formula; symmetry; case; theory; remark; cleavage energy Ecl [meV/Å^2]; average surface stress (fxx + fyy)/2 (positive in tension) [N/m]
Tm2(C2O4)3·6H2O; P-1, #2; (1-10)-oriented surface, terminated by 3 H, with OH2 (out of O3H2), H, 2 O, 2 O (out of O3H2) and C beneath; r2SCAN+rVV10; 4f levels left out; 42.5; 0.1
PtRhTe4; P2/m, #10; (100)-oriented surface, terminated by 2 Te, with PtRh beneath; r2SCAN+rVV10; -; 45.4; 0.9